Computed values

Compound & Symmetry & System & Theory & Remark & Result \\
\hline
Gd₃TiO & P4̄m2 & on the lattice of Gd3ZrO & r2SCAN & - & mean density of states in a window of roughly ±0.4 eV centred on EF 0.956 states/eV per atom; spin polarisation in the vicinity of the Fermi level 3.25 %; max. atomic spin moment ms 7.159 μB \\
AgCu₃ & P4/mmm & neutral silver monovacancy (V_Ag), 32-atom cell & PBEsol & - & mean density of states in a window of roughly ±0.4 eV centred on EF 0.299 states/eV per atom \\
V₄SiS₈ & F4̄3m & - & PBEsol & - & mean density of states in a window of roughly ±0.4 eV centred on EF 0.568 states/eV per atom; spin polarisation in the vicinity of the Fermi level 6.95 %; max. atomic spin moment ms 0.374 μB \\
Pd₂Te₃ & R3̄ & neutral interstitial nitrogen (Nᵢ), 40-atom cell & r2SCAN & - & mean density of states in a window of roughly ±0.4 eV centred on EF 0.474 states/eV per atom \\
ordered Sc₄CNSe₁.₅S₀.₅ & C2/m & -4.5% biaxial strain in the (001) plane & r2SCAN & - & mean density of states in a window of roughly ±0.4 eV centred on EF 0.248 states/eV per atom; ΔE vs. the undeformed cell 63.15 meV per atom; mean in-plane normal stress in the tension-positive convention -15.19 GPa \\
Nb₃Mo₃PbGe & R3 & - & HSE06 & - & mean density of states in a window of roughly ±0.4 eV centred on EF 0.339 states/eV per atom \\
ordered ZrTe₁.₇₅Se₀.₂₅ & P3m1 & - & rVV10 & - & mean density of states in a window of roughly ±0.4 eV centred on EF 0.311 states/eV per atom; polycrystalline shear modulus in the Voigt-Reuss-Hill approximation 19.15 GPa; Hill Young's modulus EH 47.28 GPa; highest Γ-point phonon frequency of the simulation cell 212.1 cm-1; ZrTe₂–ZrSe₂ mixing energy (P3̄m1 endmembers as reference) 4.371 meV per atom; ν (Hill average) 0.234 \\
Ta₃Cr₃C₂N₄ & P3m1 & - & MS-B86bl & - & mean density of states in a window of roughly ±0.4 eV centred on EF 0.368 states/eV per atom; spin polarisation in the vicinity of the Fermi level 24.26 %; max. atomic spin moment ms 2.845 μB \\
Co₂NiB & C2 & - & r2SCAN & - & mean density of states in a window of roughly ±0.4 eV centred on EF 0.696 states/eV per atom; spin polarisation in the vicinity of the Fermi level -49.77 %; max. atomic spin moment ms 1.799 μB \\
Pb₃Si₃Ge₂ & Pmm2 & - & BEEF-vdW & - & mean density of states in a window of roughly ±0.4 eV centred on EF 0.261 states/eV per atom; Pb₃Ge₅–Pb₃Si₅ mixing energy (Pmm2 endmembers as reference) 30.61 meV per atom \\
Sc₂Rh₅CuB₂ & P4/mbm & neutral copper-on-rhodium antisite defect (Cu_Rh) (4-fold site), 40-atom cell & SCAN+rVV10 & - & mean density of states in a window of roughly ±0.4 eV centred on EF 0.448 states/eV per atom \\
Ag₂FeVS₄ & Amm2 & - & r2SCAN & not the ground state & mean density of states in a window of roughly ±0.4 eV centred on EF 0.359 states/eV per atom; spin polarisation in the vicinity of the Fermi level 50.08 %; polycrystalline shear modulus in the Voigt-Reuss-Hill approximation 13.79 GPa; Hill Young's modulus EH 38.67 GPa; highest Γ-point phonon frequency of the simulation cell 390.3 cm-1; max. atomic spin moment ms 3.570 μB \\
ordered PtSi₀.₅Ge₀.₅ & Pmc2₁ & - & PBEsol & - & mean density of states in a window of roughly ±0.4 eV centred on EF 0.251 states/eV per atom; polycrystalline shear modulus in the Voigt-Reuss-Hill approximation 64.09 GPa; Hill Young's modulus EH 171.6 GPa; highest Γ-point phonon frequency of the simulation cell 382.6 cm-1; PtSi–PtGe mixing energy (Pnma endmembers as reference) 14.23 meV per atom; ν (Hill average) 0.339 \\
Pt₇Ag & Fm3̄m & neutral platinum monovacancy (V_Pt) (next to 12 Pt), 32-atom cell & HSE06 & - & mean density of states in a window of roughly ±0.4 eV centred on EF 0.814 states/eV per atom \\
TiAl3-type Pd3In & I4/mmm & - & r2SCAN+rVV10 & - & mean density of states in a window of roughly ±0.4 eV centred on EF 0.483 states/eV per atom \\
Ru₃Co₅Si₈ & R3 & neutral cobalt monovacancy (V_Co) (next to 7 Si), 32-atom cell & r2SCAN+rVV10 & - & mean density of states in a window of roughly ±0.4 eV centred on EF 0.276 states/eV per atom; spin polarisation in the vicinity of the Fermi level -24.51 %; total spin magnetic moment of the cell 6.796 μB; max. atomic spin moment ms 0.968 μB \\
V₉Cr₄ & R3̄m & - & HSE06 & - & mean density of states in a window of roughly ±0.4 eV centred on EF 0.626 states/eV per atom \\
MAX-phase Ti₂AlN & - & chlorine substitutional on nitrogen (Cl_N), 1 in 8 & PBEsol & - & mean density of states in a window of roughly ±0.4 eV centred on EF 0.461 states/eV per atom \\
LaSnBi₂ & P4/mmm & neutral bismuth self-interstitial (Biᵢ), 32-atom cell & optPBE-vdW & - & mean density of states in a window of roughly ±0.4 eV centred on EF 0.541 states/eV per atom \\
NdPt₂ & Fd3̄m & - & PBEsol & - & mean density of states in a window of roughly ±0.4 eV centred on EF 2.375 states/eV per atom; spin polarisation in the vicinity of the Fermi level 77.54 %; max. atomic spin moment ms 3.089 μB \\
NbMoAg₂Al₄ & Pmm2 & palladium substitutional on silver (Pd_Ag) (next to 2 Ag, 6 Al, 2 Mo and 2 Nb), 1 in 8 & optPBE-vdW & - & mean density of states in a window of roughly ±0.4 eV centred on EF 0.661 states/eV per atom \\
Mg₄Sc₃Ag & P4/mmm & - & HSE06 & - & mean density of states in a window of roughly ±0.4 eV centred on EF 0.601 states/eV per atom \\
Ba₃Pt₇B₂ & C2/m & - & HSE12 & - & mean density of states in a window of roughly ±0.4 eV centred on EF 0.193 states/eV per atom \\
MgSc₂In & Cmcm & - & HSE06 & - & mean density of states in a window of roughly ±0.4 eV centred on EF 0.537 states/eV per atom \\
Ti₂V₂C₃N & R3̄m & iron substitutional on vanadium (Fe_V), 1 in 8 & HSE06 & - & mean density of states in a window of roughly ±0.4 eV centred on EF 0.216 states/eV per atom \\
La₂OsFeSi₄ & Pm & - & SG4 & - & mean density of states in a window of roughly ±0.4 eV centred on EF 0.596 states/eV per atom \\
La8As5P & I-4 & Sb substituting for As (site 2 of 2), 10% Sb & PBEsol & - & mean density of states in a window of roughly ±0.4 eV centred on EF 0.812 states/eV per atom \\
AgCuBi & F-43m & - & WC & - & mean density of states in a window of roughly ±0.4 eV centred on EF 0.366 states/eV per atom \\
In₈BiSb & P3̄m1 & 1 + 1 superlattice & rSCAN & doubtful: differences from other cells or methods may come from unequal k-meshes, smearings or other settings & mean density of states in a window of roughly ±0.4 eV centred on EF 0.465 states/eV per atom \\
Cu2SnSiAs4 & I-42m & - & r2SCAN & - & mean density of states in a window of roughly ±0.4 eV centred on EF 0.371 states/eV per atom; highest Γ-point phonon frequency of the simulation cell 399.9 cm-1 \\
Ca₂Rh₄NiB₄ & Fmmm & cobalt substitutional on rhodium (Co_Rh) (site 1 of 2), 1 in 12 & SOGGA & doubtful: the average over energy may be far from the value at the Fermi level itself, and can even change the other way & mean density of states in a window of roughly ±0.4 eV centred on EF 0.228 states/eV per atom \\
ThSi2-type USi₂ & - & - & WC & - & mean density of states in a window of roughly ±0.4 eV centred on EF 2.006 states/eV per atom \\